DFT results

| compound | symmetry | functional | remark | result | measured |
|---|---|---|---|---|---|
| tetragonal Ta-Ru-Co-Ga compound TaRuCoGa | P-42m | PBEsol+DMFT | - | linear specific heat coefficient γ 12.056 mJ/(mol K²) | - |
| Hf3CdB4 | P-6m2 | r2SCAN, harmonic, at constant volume | - | harmonic heat capacity CV at 298 K (r2SCAN) 145.6 J/(mol K) | - |
| tetragonal Sr-Ag-In compound SrAg4In8 | I4/mmm | r2SCAN meta-GGA | - | distance to the convex hull 28 meV/atom; atomization energy per atom 2.67 eV per atom; density of states at the Fermi energy 0.30 per eV per atom; band-structure Sommerfeld coefficient γ_band 9.2 mJ/(mol K²); volumetric mass density 7.97 g/cm3 | - |
| trigonal hafnium oxide Hf2O | P-3m1 | PET-OMAD-S (machine-learned potential) | - | lowest zone-center optical phonon frequency (negative if imaginary) 86.81 1/cm; αV/3 (300 K) 8.898 ×10⁻⁶ K⁻¹; CTE perpendicular to c at 300 K 3.328 ×10⁻⁶ K⁻¹; linear thermal expansivity along c at 300 K 20.04 ×10⁻⁶ K⁻¹; Grüneisen constant γ at 300 K 1.758; Cp at 300 K 69.06 J/(mol K) | - |
| tetragonal Ba-Pd-Ag-Sn compound BaPdAgSn2 | P4/nmm | r2SCAN meta-GGA | - | distance to the convex hull 7 meV/atom; atomization energy per atom 3.70 eV per atom; density of states at the Fermi energy 0.48 per eV per atom; band-structure Sommerfeld coefficient γ_band 5.65 mJ/(mol K²); volumetric mass density 7.67 g/cm3; formation energy with SOC -0.590 eV per atom | - |
| zircon ScVO4 | - | r2SCAN meta-GGA | - | S_vib(50 K) 4.8 J/(mol K); S_vib(100 K) 24.0 J/(mol K); S_vib(200 K) 70.8 J/(mol K); S_vib(298 K) 110.4 J/(mol K); S_vib(600 K) 196.8 J/(mol K); S_vib(1000 K) 268.2 J/(mol K) | - |
| orthorhombic Ba-Ti-Cu compound BaTi4Cu2 | Cmmm | PET-OMat, harmonic, at constant volume, on a structure that the potential relaxed and DFT didn't | - | harmonic phonon heat capacity at 298 K calculated with a machine-learned potential 164.5 J/(mol K) | - |
| trigonal Sr-Mg-Bi compound SrMg2Bi2 | P-3m1 | r2SCAN, harmonic, at constant volume | - | harmonic heat capacity CV at 298 K (r2SCAN) 120.0 J/(mol K) | - |
| rhombohedral lead technetium oxide PbTc2O6 | R-3m | r2SCAN meta-GGA | - | distance to the convex hull 10 meV/atom; atomization energy per atom 5.16 eV per atom; density of states at the Fermi energy 0.19 per eV per atom; band-structure Sommerfeld coefficient γ_band 4.14 mJ/(mol K²); volumetric mass density 7.24 g/cm3; formation energy with SOC -1.532 eV per atom | - |
| tetragonal tantalum gallium silicide Ta4GaSi | I422 | r2SCAN meta-GGA | - | distance to the convex hull 25 meV/atom; atomization energy per atom 7.01 eV per atom; density of states at the Fermi energy 0.48 per eV per atom; band-structure Sommerfeld coefficient γ_band 6.72 mJ/(mol K²); volumetric mass density 13.88 g/cm3; formation energy with SOC -0.468 eV per atom | - |
| amorphous Ge18As5Te40S37 | - | r2SCAN+rVV10 | a learned potential made the glass; the alloy has partly unmixed | lattice vibrational entropy at 300 K 4.77 k_B per atom; zero-point energy per atom 31.0 meV/atom | - |
| tetragonal titanium tantalum antimonide TiTaSb | I4/mmm | PBEsol+DMFT | - | linear specific heat coefficient γ 5.007 mJ/(mol K²) | - |
| HfZrIr2 | Cmcm | r2SCAN meta-GGA | - | distance to the convex hull 49 meV/atom; atomization energy per atom 7.56 eV per atom; density of states at the Fermi energy 0.31 per eV per atom; band-structure Sommerfeld coefficient γ_band 2.92 mJ/(mol K²); volumetric mass density 15.01 g/cm3; formation energy with SOC -0.974 eV per atom | - |
| Ag3PdSc3O8 | C2/m | r2SCAN meta-GGA | - | S_vib(50 K) 40 J/(mol K); S_vib(100 K) 105 J/(mol K); S_vib(200 K) 230 J/(mol K); S_vib(298 K) 336 J/(mol K); S_vib(600 K) 566 J/(mol K); S_vib(1000 K) 748 J/(mol K) | - |
| AuSn4 with 2 of 4 Au atoms replaced by Pt and 2 of 16 Sn atoms by In | - | r2SCAN meta-GGA | - | relative formation volume ΔVf/V_elements -2.45 %; ΔHf -0.2105 eV/atom; energy relative to competing phases 0.0226 eV/atom | - |
| monoclinic Cu(IO3)2 | P21 | r2SCAN meta-GGA | - | S_vib(50 K) 22.5 J/(mol K); S_vib(100 K) 67.5 J/(mol K); S_vib(200 K) 149.4 J/(mol K); S_vib(298 K) 213.3 J/(mol K); S_vib(600 K) 349.2 J/(mol K); S_vib(1000 K) 458.1 J/(mol K) | Cu(IO3)2 (phase not stated): standard entropy 222 J/(mol K) (298.15 K) |
| monoclinic Na3SbO4 | P2/c | r2SCAN meta-GGA | - | S_vib(50 K) 8.8 J/(mol K); S_vib(100 K) 37.6 J/(mol K); S_vib(200 K) 104.8 J/(mol K); S_vib(298 K) 162.4 J/(mol K); S_vib(600 K) 285.6 J/(mol K); S_vib(1000 K) 384.0 J/(mol K) | - |
| tetragonal Fe-Al compound Fe3Al | P4/mmm | r2SCAN meta-GGA | - | distance to the convex hull 49 meV/atom; atomization energy per atom 4.54 eV per atom; density of states at the Fermi energy 0.46 per eV per atom; band-structure Sommerfeld coefficient γ_band 4.32 mJ/(mol K²); volumetric mass density 6.61 g/cm3 | Fe3Al (Fm-3m): density 6.7 g/cm³ |
| Nb5Co | P4/mmm | PBEsol+DMFT | - | linear specific heat coefficient γ 19.818 mJ/(mol K²) | - |
| B19 MoIr | - | PBEsol+DMFT | - | linear specific heat coefficient γ 3.368 mJ/(mol K²) | - |
| TiNb2Te4 | C2/m | r2SCAN meta-GGA | - | distance to the convex hull 5 meV/atom; atomization energy per atom 4.46 eV per atom; density of states at the Fermi energy 0.46 per eV per atom; band-structure Sommerfeld coefficient γ_band 7.56 mJ/(mol K²); volumetric mass density 7.16 g/cm3; formation energy with SOC -0.647 eV per atom | - |
| B2 HoZn | - | r2SCAN meta-GGA | - | distance to the convex hull 0.0 meV/atom; density of states at the Fermi energy 0.99 per eV per atom; band-structure Sommerfeld coefficient γ_band 4.66 mJ/(mol K²); volumetric mass density 8.72 g/cm3 | - |
| hexagonal lithium actinium chromium hydride LiAcCrH6 | P-6m2 | r2SCAN meta-GGA | - | distance to the convex hull 17 meV/atom; atomization energy per atom 2.92 eV per atom; density of states at the Fermi energy 0.11 per eV per atom; band-structure Sommerfeld coefficient γ_band 2.34 mJ/(mol K²); volumetric mass density 5.32 g/cm3; formation energy with SOC -0.405 eV per atom | - |
| orthorhombic Cr-Co-Rh compound Cr6CoRh5 | Immm | r2SCAN meta-GGA | - | atomization energy per atom 4.48 eV per atom; density of states at the Fermi energy 1.07 per eV per atom; band-structure Sommerfeld coefficient γ_band 30.1 mJ/(mol K²); volumetric mass density 9.18 g/cm3 | - |